Calculated properties

| Compound | Symmetry | Case | Functional | Result |
|---|---|---|---|---|
| Na$_{2}$YScS$_{4}$ (sodium yttrium scandium sulfide) | R-3m | (01-18) face | r²SCAN | surface ionisation energy 5.40 eV |
| Mg2NF | I41/amd | (001) surface, 7.5 Å film | r²SCAN | surface ionisation energy 4.14 eV |
| CdBr$_{2}$ (cadmium bromide) | R-3m | free-standing 2D crystal, 2L | LDA | surface ionisation energy 7.09 eV |
| K$_{4}$MgW$_{3}$O$_{12}$ (potassium magnesium tungsten oxide) | P-1 | (001) face, outermost layer a half layer of K, subsurface O, from the bulk band edges | HSE06 | surface ionisation energy 6.73 eV |
| PbCdUO$_{6}$ (lead cadmium uranium oxide) | Pmma | (001) face | r²SCAN | surface ionisation energy 7.05 eV |
| MgSc2SnO6 | - | (10-10) film, about 9 Å thick (on the ordered crystal's own axes), with In for the outermost Sc | HSE06 | ionisation energy 6.59 eV |
| (010) HNiOCl surface | R3m | 4.9 Å thick film | r²SCAN | surface ionisation energy 6.52 eV |
| Ba2LuSbO6 | Fm-3m | (100) surface, ending in LuSbO4 over O, from the bulk band edges | r²SCAN | surface ionisation energy 5.84 eV |
| (101) Bi$_{2}$OS$_{2}$ surface | P4/nmm | outermost layer BiS, subsurface O, from the bulk band edges | HSE06 | surface ionisation energy 5.29 eV |
| (110) ordered BaHf$_{0.125}$Ti$_{0.875}$O$_{3}$ surface | I4mm | outermost layer a half layer of O, subsurface Ba$_{4}$Ti$_{4}$O$_{4}$, from the bulk band edges | HSE06 | surface ionisation energy 5.98 eV |
| GaAl$_{26}$P$_{27}$ (gallium aluminum phosphide) | F-43m | (110) face | r²SCAN | surface ionisation energy 5.95 eV |
| Cu2InAlTe4 | I-42m | (103) surface, ending in half a plane of Cu over Te, from the bulk band edges | HSE06 | surface ionisation energy 5.17 eV |
| (103) Th$_{2}$N$_{2}$Te surface | I4/mmm | outermost layer N, subsurface Th$_{2}$Te, from the bulk band edges | HSE06 | surface ionisation energy 4.57 eV |
| K$_{6}$Na$_{3}$AlSb$_{4}$ (potassium sodium aluminum antimonide) | P6$_{3}$/mmc | (10-10) face, outermost layer Na, subsurface Al, from the bulk band edges | r2SCAN+rVV10 | surface ionisation energy 2.94 eV |
| Ca5Si2N6 | C2/c | (11-1) surface | r²SCAN | surface ionisation energy 2.66 eV |
| (100) orthorhombic GeTe surface | - | - | r2SCAN+rVV10 | surface ionisation energy 4.24 eV |